BiIn3O8Sr2 (R3m); DFT-r2SCAN; maximum phonon frequency 595 cm^-1; ωLO,max at Γ 595 cm^-1; average phonon frequency 281 cm^-1; equivalent Debye temperature for the first phonon frequency moment 539 K; width of the widest forbidden frequency range between phonon bands 6 cm^-1; zero-point energy 52.2 meV atom⁻¹
Pr2O2S (praseodymium oxysulphide) (P-3m1); DFT-r2SCAN; maximum phonon frequency 528 cm^-1; ωLO,max at Γ 527 cm^-1; average phonon frequency 254 cm^-1; equivalent Debye temperature for the first phonon frequency moment 488 K; width of the widest forbidden frequency range between phonon bands 0 cm^-1; zero-point energy 47.3 meV atom⁻¹
Se6Sn5 (C2/m); r2SCAN+rVV10; maximum phonon frequency 163 cm^-1; average phonon frequency 95 cm^-1; equivalent Debye temperature for the first phonon frequency moment 183 K; width of the widest forbidden frequency range between phonon bands 0 cm^-1; zero-point energy 17.7 meV atom⁻¹; specific heat at constant volume at 298 K 0.252 J/g·K
shandite-type Co3In2S2; DFT-r2SCAN (remark: may be too low, without LO-TO splitting); maximum phonon frequency 418 cm^-1